Simulation summary

| compound | symmetry | method | result |
|---|---|---|---|
| Ag4SiGeSeS5 | Cm | PBEsol | unit cell volume 520.0 Å³; number of formula units Z 2; volume per atom 21.66 Å³ |
| Sc2AsTe | R-3m | r2SCAN | volume of the conventional unit cell (hexagonal axes) 275.2 Å³; number of formula units Z 3 |